Simulation summary

Task: estimate the r2SCAN+rVV10 result for Dy1 Rb2 Se4 Y1 in P2/m (remark: 4f levels left out).
Answer: E_hull 0.0 meV atom⁻¹ and mass density 5.10 g cm⁻³

Q: What does r2SCAN+rVV10 give for Al1 Cs6 K3 Sb4 in P6₃/mmc?
A: The energy separation ΔE to the next valence band is 0.03 eV.